Ba3 N1 Sn1 (P4/mmm, #123)
functional: r2SCAN meta-GGA
cell volume V: 170.0 Å³
number of formula units Z: 1

GdScWO6 (P2/c)
functional: r2SCAN+U
cell volume (Z = 4): 436.7 Å³

Al1 Ga1 In1 N3 (P2$_{1}$, #4)
functional: PET-OMat-S (machine-learned potential)
unit cell volume (12 atoms): 151.0 Å³

Ga4NPAs2 (Amm2)
functional: PET-OMat-S (machine-learned potential)
unit cell volume (Z = 2): 315.4 Å³

Fe1 Ga1 Mn1 Ni1 (F$\bar{4}$3m, #216)
functional: DFT (PBEsol)
volume of the unit cell: 181.9 Å³
number of atoms in the cell: 16
volume per atom: 11.37 Å³

Ge7 Pb1 (Pmm2, #25)
functional: DFT (PBE)
volume of the unit cell (Z = 1): 208.4 Å³

Cl1 O4 Sc2 Sm1 (P4/mmm, #123)
functional: SOGGA
unit-cell volume: 119.1 Å³
number of formula units Z: 1

Al1 In1 O3 (Imma, #74)
functional: DFT (PBEsol)
volume of the unit cell: 199.7 Å³
number of atoms in the cell: 20